{"formula": "TiVMo₂O₆", "sg": "R3", "xc": "PBEsol+DMFT", "theoretical energy band gap [eV]": 0.0}
{"formula": "CuAlTeSe", "sg": "Cc", "case": "Mg substitutional on Al", "xc": "r2SCAN with HSE06 band edges", "(0/-1) CTL above the VBM [eV]": 0.07, "(0/-1) CTL below the CBM [eV]": 2.09}
{"formula": "SnSiP₃", "sg": "Pnma", "xc": "r2SCAN", "elastic constant C44 [GPa]": 34.5, "elastic constant C55 [GPa]": 24.3, "elastic constant C66 [GPa]": 34.9}
{"formula": "CdSiAsP", "sg": "I2₁2₁2₁", "case": "Li substitutional on Cd", "xc": "r2SCAN with HSE06 band edges", "(0/-1) CTL above the VBM [eV]": 0.03, "(0/-1) CTL below the CBM [eV]": 1.82}
{"formula": "Ba2Pd2Cu15", "sg": "R-3m", "xc": "r2SCAN", "average Ba Bader charge [e]": 1.17, "average Pd Bader charge [e]": -0.37, "average Cu Bader charge [e]": -0.11}
{"formula": "Pt₂IrTeSe₅", "sg": "Pm", "xc": "r2SCAN", "energy relative to competing phases [meV per atom]": 37}
{"formula": "Cr₄C₃N(100)", "sg": "Pmm2", "case": "no spin", "xc": "r2SCAN", "specific surface energy [J/m2]": 3.7}
{"formula": "CeCoIn5", "sg": "P4/mmm", "xc": "r2SCAN", "cohesive energy per atom [eV per atom]": 3.29}
{"formula": "ordered Cd₀.₇₅Zn₀.₂₅Te", "sg": "P4̄3m", "case": "CB electrons", "xc": "r2SCAN + spin-orbit coupling", "peak relaxation-time-normalized power factor at 300 K [×10¹⁰ W/(m K² s)]": 1.2, "peak relaxation-time-normalized power factor at 600 K [×10¹⁰ W/(m K² s)]": 3.3, "peak relaxation-time-normalized power factor at 900 K [×10¹⁰ W/(m K² s)]": 5.9}
{"formula": "ε-GaSe(0001) on a SrMg₂Bi₂(0001) substrate", "xc": "r2SCAN+rVV10", "work per unit area to separate the interface into two free surfaces [J/m2]": 0.27, "shortest distance across the interface [Å]": 3.05}
{"formula": "HfRh₆Sb", "sg": "P4/mmm", "xc": "r2SCAN", "formation energy per atom [eV per atom]": -0.5}
{"formula": "Co₃Ni₂Rh₂", "sg": "C2/m", "xc": "r2SCAN", "μ_0M [T]": 1.32, "degree of spin polarisation at the Fermi energy [%]": -72}
{"formula": "TaNbNiPd", "sg": "P4mm", "xc": "r2SCAN", "Fermi-level density of states g(E_F) in the presence of SOC [per eV per atom]": 0.54}
{"formula": "NaBaP", "sg": "P6̄2m", "xc": "r2SCAN+rVV10", "highest lattice vibrational frequency [1/cm]": 262, "highest longitudinal-optic mode frequency at the Brillouin zone centre [1/cm]": 262, "average phonon frequency [1/cm]": 141, "Debye temperature from the first moment of the phonon density of states [K]": 271, "max. phononic bandgap width [1/cm]": 14, "zero-point vibrational energy [meV per atom]": 26.2}
{"formula": "KTP-type KSnO(PO₄)", "case": "O monovacancy, site 4a at 0.24 0.54 0.68", "xc": "r2SCAN with HSE06 band edges", "emission linewidth at 300 K for electron capture by the +2 charge state [eV]": 0.76}
{"formula": "Al2WO6", "sg": "P-31m", "xc": "TPSS", "theoretical E_g (direct) [eV]": 3.042}
{"formula": "TiVSe₄", "sg": "C2/m", "xc": "r2SCAN+rVV10", "site-projected magnetic moment of Ti [μ_B]": 0.10, "site-projected magnetic moment of V [μ_B]": 1.32}
{"formula": "LaZn2Ga2", "sg": "P4/nmm", "xc": "r2SCAN", "absorptive part of the interband relative permittivity at 0.5 eV": 41, "absorptive part of the interband relative permittivity at 0.75 eV": 31, "absorptive part of the interband relative permittivity at 1 eV": 26, "absorptive part of the interband relative permittivity at 1.25 eV": 23, "absorptive part of the interband relative permittivity at 1.5 eV": 23, "absorptive part of the interband relative permittivity at 2 eV": 24}
{"formula": "Zr₃VSe₈", "sg": "R3̄m", "case": "2D slab, 2 layers", "xc": "rVV10", "energy of cleavage [J/m2]": 0.4}
{"formula": "chalcopyrite BeSnP₂", "case": "Cr substitutional on Sn", "xc": "r2SCAN with HSE06 band edges", "remark": "further charges may be stable", "N_unpaired (q = 0)": 2, "N_unpaired (q = -1)": 3}
{"formula": "β-gallia", "case": "C–vacancy complex (C_O–V_O)", "xc": "PBE0", "remark": "C_O–v_O(+6) may not be converged; the host may rearrange around C_O–v_O(+6)", "pairing energy (C_O•••• + V_O•• -> (C_O-V_O)••••••, energy cost of separating the pair) [eV]": -1.96}
{"formula": "Ni4GeSi3", "sg": "P21/m", "case": "dilute P solute", "xc": "r2SCAN", "remark": "it replaces Ge; with a chemical potential of 0.0 eV for the replaced atom", "ΔH_sol (elemental solute reference) [eV]": -0.36}
{"formula": "Sr₂ZnO₃", "sg": "Immm", "xc": "r2SCAN+D3(BJ)", "electron effective mass [m_e]": 0.36}
{"formula": "Ga4PAs2Sb", "sg": "P-4m2", "xc": "PBEsol", "hole conductivity effective mass (directional harmonic mean) [m_e]": 0.066}